Computed values

r2SCAN+rVV10 run on MgSe3 (P-1), no spin finished: E_form = -0.63 eV per atom
PBEsol run on HfZr₃C (Pm3̄m, #221) finished: E_form = -0.27 eV per atom
PBEsol run on Cs4BeAs2 (R-3m) finished: E_form = -0.40 eV per atom
r2SCAN+rVV10 run on iron dibromide (P3̄m1, #164) finished: E_form = -0.70 eV per atom; vs measured: formation enthalpy = -248.9 kJ/mol, or -0.8599 eV/atom (hexagonal, 298 K)